Task: estimate the r2SCAN result for Ca2PdZn2 (C2/c).
Answer: absorption of a small sphere in water (400 to 700 nm) 34 μm²/μm³ and absorption of a small sphere in water (700 to 1350 nm) 4.5 μm²/μm³

Task: estimate the r2SCAN result for In5Sb (Cmmm).
Answer: absorption of a small sphere in water (400 to 700 nm) 5.6 μm²/μm³ and absorption of a small sphere in water (700 to 1350 nm) 1.5 μm²/μm³

Q: What does r2SCAN give for Y3Pd3Ga (C2/m)?
A: The absorption of a small sphere in water (400 to 700 nm) is 23 μm²/μm³ and the absorption of a small sphere in water (700 to 1350 nm) is 6.1 μm²/μm³.

Q: What does r²SCAN+rVV10 give for AgPb2Cl6 (P42/mnm)?
A: The absorption of a small sphere in water (400 to 700 nm) is 4.2 μm²/μm³ and the absorption of a small sphere in water (700 to 1350 nm) is 12 μm²/μm³.

Q: What does r2SCAN give for CoPd$_{2}$Pt (P4mm, No. 99)?
A: The absorption of a small sphere in water (400 to 700 nm) is 14 μm²/μm³ and the absorption of a small sphere in water (700 to 1350 nm) is 2.8 μm²/μm³.

Task: estimate the r2SCAN result for Y$_{2}$ScGe$_{2}$ (P4/mbm, No. 127).
Answer: absorption of a small sphere in water (400 to 700 nm) 15 μm²/μm³ and absorption of a small sphere in water (700 to 1350 nm) 5.3 μm²/μm³

Q: What does r²SCAN+rVV10 give for SnSb (Cmcm, No. 63)?
A: The absorption of a small sphere in water (400 to 700 nm) is 7.3 μm²/μm³ and the absorption of a small sphere in water (700 to 1350 nm) is 2.4 μm²/μm³.

Q: What does r2SCAN give for Mg$_{6}$IrPd$_{5}$ (Cmmm, No. 65)?
A: The absorption of a small sphere in water (400 to 700 nm) is 25 μm²/μm³ and the absorption of a small sphere in water (700 to 1350 nm) is 5.2 μm²/μm³.

Q: What does r2SCAN give for SrCaAl (Cmcm, No. 63)?
A: The absorption of a small sphere in water (400 to 700 nm) is 43 μm²/μm³ and the absorption of a small sphere in water (700 to 1350 nm) is 7.8 μm²/μm³.

Task: estimate the r2SCAN result for YMnRh$_{2}$ (Fm$\bar{3}$m, No. 225).
Answer: absorption of a small sphere in water (400 to 700 nm) 17 μm²/μm³ and absorption of a small sphere in water (700 to 1350 nm) 4.8 μm²/μm³

Task: estimate the r2SCAN result for ScMgGaSn (Pmmm, No. 47).
Answer: absorption of a small sphere in water (400 to 700 nm) 15 μm²/μm³ and absorption of a small sphere in water (700 to 1350 nm) 4.9 μm²/μm³

Q: What does r2SCAN give for TaNbS (P4/nmm)?
A: The absorption of a small sphere in water (400 to 700 nm) is 16 μm²/μm³ and the absorption of a small sphere in water (700 to 1350 nm) is 4.4 μm²/μm³.

Q: What does r2SCAN give for Ta2SeS2 (P21/m)?
A: The absorption of a small sphere in water (400 to 700 nm) is 10 μm²/μm³ and the absorption of a small sphere in water (700 to 1350 nm) is 7.3 μm²/μm³.

Q: What does r2SCAN give for CoPt3 (Pmmm)?
A: The absorption of a small sphere in water (400 to 700 nm) is 12 μm²/μm³ and the absorption of a small sphere in water (700 to 1350 nm) is 2.7 μm²/μm³.

Task: estimate the r2SCAN result for V$_{2}$PtN (R$\bar{3}$m, No. 166).
Answer: absorption of a small sphere in water (400 to 700 nm) 13 μm²/μm³ and absorption of a small sphere in water (700 to 1350 nm) 3.7 μm²/μm³

Task: estimate the r2SCAN result for Pt$_{2}$InSn (P$\bar{6}$m2, No. 187).
Answer: absorption of a small sphere in water (400 to 700 nm) 18 μm²/μm³ and absorption of a small sphere in water (700 to 1350 nm) 7.2 μm²/μm³

Q: What does r2SCAN give for Hf2IrGa2 (P4/mnc)?
A: The absorption of a small sphere in water (400 to 700 nm) is 11 μm²/μm³ and the absorption of a small sphere in water (700 to 1350 nm) is 3.3 μm²/μm³.

Q: What does r2SCAN give for SrAu2Ga2Sn (P-3m1)?
A: The absorption of a small sphere in water (400 to 700 nm) is 15 μm²/μm³ and the absorption of a small sphere in water (700 to 1350 nm) is 2.4 μm²/μm³.

Task: estimate the r2SCAN result for Ca6Pb2N (Fm-3m).
Answer: absorption of a small sphere in water (400 to 700 nm) 14 μm²/μm³ and absorption of a small sphere in water (700 to 1350 nm) 2.6 μm²/μm³

Q: What does r2SCAN give for Ba$_{2}$AgAu$_{2}$ (P4/mbm, No. 127)?
A: The absorption of a small sphere in water (400 to 700 nm) is 33 μm²/μm³ and the absorption of a small sphere in water (700 to 1350 nm) is 8.2 μm²/μm³.

Task: estimate the r2SCAN result for MnNiPdPt (Pmmm, No. 47).
Answer: absorption of a small sphere in water (400 to 700 nm) 12 μm²/μm³ and absorption of a small sphere in water (700 to 1350 nm) 5.3 μm²/μm³

Task: estimate the r2SCAN result for La$_{6}$Pt$_{5}$ (C2/m, No. 12).
Answer: absorption of a small sphere in water (400 to 700 nm) 25 μm²/μm³ and absorption of a small sphere in water (700 to 1350 nm) 4.7 μm²/μm³

Q: What does r2SCAN give for Pd$_{4}$Cu$_{3}$In$_{2}$ (C2/m, No. 12)?
A: The absorption of a small sphere in water (400 to 700 nm) is 26 μm²/μm³ and the absorption of a small sphere in water (700 to 1350 nm) is 4.6 μm²/μm³.

Q: What does r2SCAN give for Ag6AuGa (P4/mmm)?
A: The absorption of a small sphere in water (400 to 700 nm) is 30 μm²/μm³ and the absorption of a small sphere in water (700 to 1350 nm) is 1.6 μm²/μm³.

Q: What does r2SCAN give for PrZnSn (P6$_{3}$/mmc, No. 194)?
A: The absorption of a small sphere in water (400 to 700 nm) is 13 μm²/μm³ and the absorption of a small sphere in water (700 to 1350 nm) is 3.4 μm²/μm³.

Task: estimate the r2SCAN result for CaYIn4 (Pmmm).
Answer: absorption of a small sphere in water (400 to 700 nm) 14 μm²/μm³ and absorption of a small sphere in water (700 to 1350 nm) 5.4 μm²/μm³

Q: What does r2SCAN give for ordered CoGe$_{0.5}$Si$_{0.5}$ (P2$_{1}$, No. 4)?
A: The absorption of a small sphere in water (400 to 700 nm) is 12 μm²/μm³ and the absorption of a small sphere in water (700 to 1350 nm) is 4.3 μm²/μm³.

Task: estimate the r2SCAN result for Ca3Zn2Sn (Cmmm).
Answer: absorption of a small sphere in water (400 to 700 nm) 27 μm²/μm³ and absorption of a small sphere in water (700 to 1350 nm) 6.9 μm²/μm³

Task: estimate the r2SCAN result for SrCu2AlSe4 (I-42m).
Answer: absorption of a small sphere in water (400 to 700 nm) 5.3 μm²/μm³ and absorption of a small sphere in water (700 to 1350 nm) 5.9 μm²/μm³

Task: estimate the r2SCAN result for La$_{2}$CuZn (P4/mmm, No. 123).
Answer: absorption of a small sphere in water (400 to 700 nm) 22 μm²/μm³ and absorption of a small sphere in water (700 to 1350 nm) 6.2 μm²/μm³

Task: estimate the r2SCAN result for Ta$_{2}$Be (I4/mcm, No. 140).
Answer: absorption of a small sphere in water (400 to 700 nm) 14 μm²/μm³ and absorption of a small sphere in water (700 to 1350 nm) 4.2 μm²/μm³

Q: What does r2SCAN give for Ba$_{2}$AgSn$_{7}$ (P$\bar{4}$m2, No. 115)?
A: The absorption of a small sphere in water (400 to 700 nm) is 13 μm²/μm³ and the absorption of a small sphere in water (700 to 1350 nm) is 3.8 μm²/μm³.